| formula | space group | functional | result |
|---|---|---|---|
| rhombohedral NiCu3 | R-3m | r2SCAN meta-GGA | cell volume V (hexagonal axes) 133.7 Å³; number of atoms in the cell 12 |
| pyrochlore cadmium pyroantimonate | - | r2SCAN meta-GGA | cell volume V 1092 Å³; number of formula units Z 8 |